Calculated properties

PBEsol+DMFT predicts that NbAu3 (R-3m) has a max. long-lived d moment (PM state) of 1.504 Bohr magnetons and a maximum equal-time d-shell moment of 2.279 Bohr magnetons.
r²SCAN+rVV10 gives glassy Si₃₃.₄Zr₄.₁O₃₇.₅N₂₅ (remark: a learned potential made the glass) a harmonic heat capacity at 100 K of 0.201 J g⁻¹ K⁻¹, a harmonic heat capacity at 150 K of 0.339 J g⁻¹ K⁻¹, a harmonic heat capacity at 200 K of 0.460 J g⁻¹ K⁻¹, a harmonic heat capacity at 250 K of 0.563 J g⁻¹ K⁻¹, a harmonic heat capacity at 300 K of 0.650 J g⁻¹ K⁻¹ and a harmonic heat capacity at 400 K of 0.780 J g⁻¹ K⁻¹.